DFT results

Na3InO3 (P-1)
functional: r²SCAN
V/N: 15.2 Å³ per atom

Sc4NiPt5 (C2/m)
functional: r²SCAN
mean Bader basin volume V_Bader of Sc: 10.3 Å³
mean Bader basin volume V_Bader of Ni: 13.1 Å³
mean Bader basin volume V_Bader of Pt: 23.7 Å³

Mg8Ag2In (0 1 0) (Imm2), 14.2 Å film
functional: HISS
WF: 3.63 eV

Sr2SnTe3 (P-3m1)
functional: SCAN
electron effective mass m*: 0.25 m_e

Ti3CoPt (P2_1/m)
functional: r²SCAN
maximum spin moment within an atomic sphere: 0.95 μB

TiNi (P31m)
functional: r²SCAN
maximum spin moment within an atomic sphere: 0.38 μB

Al2SbAs (I-42d), Sb_Al center
functional: r²SCAN+rVV10 with HSE06 band edges
photoluminescence linewidth at room temperature for recombination of a valence-band hole with the defect in charge state 0: 0.23 eV

CoPdAg2In (P3m1), +2.4% biaxial strain in the (0001) plane
functional: LDA
computed band gap: 0.00 eV